First-principles data

crystal, space group, system, functional, remark, result
chalcopyrite SnBeAs₂, -, antisite tin on the arsenic sublattice, r2SCAN with HSE06 band edges, -, (+1/0) level relative to the valence band maximum 0.06 eV; (+1/0) level's depth below the conduction band minimum 1.27 eV; (0/−1) level relative to the valence band maximum 0.52 eV; (0/−1) level's depth below the conduction band minimum 0.82 eV
orthorhombic ZnK₂Te₂, #72, -, r2SCAN+rVV10, without LO-TO splitting, highest-frequency Γ mode without LO–TO splitting 190 cm-1
triclinic AuCuNa₂Br₆, #1, -, r2SCAN+rVV10, -, number of 3d electrons per copper atom in filled states 9.6; centroid of the occupied Cu 3d PDOS (E_VBM = 0) -1.59 eV; number of 5d electrons per gold atom in filled states 9.3; centroid of the occupied Au 5d PDOS (E_VBM = 0) -4.22 eV; number of 4p electrons per bromine atom in filled states 5.5; centroid of the occupied Br 4p PDOS (E_VBM = 0) -2.66 eV
tetragonal Ti₄SrBa₃O₁₀, #139, -, PBEsol+DMFT, -, long-time d-shell moment in the paramagnet (maximum over sites) 0.202 μB; highest instantaneous on-site magnetic moment of the d electrons 1.306 μB; mass enhancement m*/m 1.350
monoclinic CdCs₂Br₄, #14, -, r2SCAN + SOC, -, spin-orbit-induced spin splitting in the valence band 0.00 meV; spin-splitting coefficient α_VB 0.00 eV Å; spin splitting of the conduction band 0.00 meV; spin-splitting strength α in the conduction band 0.00 eV Å
BaIn2O4, Pnma, at 600 K, r2SCAN, -, median group velocity of heat-carrying phonons along the direction of lowest thermal conductivity 2.1 km s⁻¹; median phonon scattering time for heat-carrying modes in the direction of poorest heat conduction 7.4 ps
Fm-3m TiN(100) on Pa-3 SrN2O6(100), -, -, r2SCAN+rVV10, -, d_min (film–substrate) 1.69 Å; dipole-induced potential shift at the interface -1.72 eV
hexagonal Ga₃PtMg₃Si₂, #189, -, r2SCAN, -, rigidity modulus 44.6 GPa; modulus of elasticity 115 GPa; Poisson's ratio 0.29; calculated density 5.76 g/cm³; bulk modulus under hydrostatic loading 90.2 GPa; universal anisotropy factor A_U 0.00
triclinic W₂CuCaO₈, #2, "neutral antisite copper on the tungsten sublattice, 36 atoms/cell", HSEsol, doubtful, calculated max. energy gap near E_F 1.805 eV
tetragonal Pt₂RhNi₉, #123, -, r2SCAN, -, volume per atom 11.8 Å^3/atom
monoclinic CaAgLi₂F₈, #12, -, r2SCAN, -, E_hull 68 meV atom⁻¹; cohesive energy 3.74 eV per atom; calculated density 3.45 g/cm³
a-Se₇₀Ge₂₀P₁₀, -, -, r2SCAN+rVV10, a learned potential made the glass; this method failed its lab check; its conductivities tend to be low, κ_AF at 100 K 0.129 W/mK; κ_AF at 150 K 0.137 W/mK; κ_AF at 200 K 0.141 W/mK; κ_AF at 250 K 0.143 W/mK; κ_AF at 400 K 0.145 W/mK; κ_AF at 500 K 0.146 W/mK
TiVO4, C2/m, -, r2SCAN+U, the magnetic order is undecided, magnetic moment per atom 0.17 Bohr magnetons per atom
orthorhombic AlPdTm, #62, -, r2SCAN, -, bulk modulus 110 GPa
Ba2NiIr3Sn4, P-4m2, -, r2SCAN, -, average QTAIM charge of Ba 1.28 e; average QTAIM charge of Ni -0.29 e; average QTAIM charge of Ir -1.29 e; average QTAIM charge of Sn 0.40 e
rhombohedral SnZrO₃, #148, -, "strained cells' levels (r2SCAN, without spin-orbit coupling)", -, deformation potential E_def of the valence band 2.4 eV
monoclinic Ir₂W, #12, -, r2SCAN+rVV10, -, electronic DOS in a window of about ±0.2 eV centered on the Fermi energy 0.728 states/eV per atom
TiSi4C5, P3m1, -, r2SCAN+D3(BJ), -, heat of formation -0.31 eV per atom
monoclinic AgDySrSe₃, #11, -, r2SCAN+rVV10, -, electron mass parallel to the b-axis 0.31 mₑ; effective mass of electrons at an angle of 5° to the crystallographic a axis 0.33 mₑ; effective electron mass at 5° to the ab-plane normal 2.0 mₑ
Rb2CuAuBr6, I4/mmm, -, r2SCAN+rVV10, -, E_hull 0.0 meV atom⁻¹; cohesive energy 2.87 eV per atom; calculated density 5.01 g/cm³; heat of formation with spin-orbit effects included -1.019 eV per atom
Mn2AlCr3Se8, R-3m, "(01-12) surface, ending in half a plane of Mn over 2 Se and AlCr, from the bulk band edges", r2SCAN, -, surface electron affinity χ 4.82 eV
orthorhombic PtRuO₄, #65, -, r2SCAN, doubtful, wavenumber of the lowest-lying optical phonon at the Brillouin zone centre (negative if imaginary) 117.0 cm-1
orthorhombic Ga₂W, #63, (131) surface, r2SCAN, -, surface energy 1.69 J m⁻²
AgAlTe2, I-42d, "Li substituting for Al, 1 in 8", PBEsol, -, substitution energy E_sub 0.64 eV